Computed values

Mg2Hg2Pb3GeAs8 (C2)
functional: r²SCAN0
remark: doubtful: it includes the strain energy of another functional's geometry
alloy formation enthalpy from the I-4 parent compounds MgHgPb2As4 and MgHgGe2As4: 10.67 meV atom⁻¹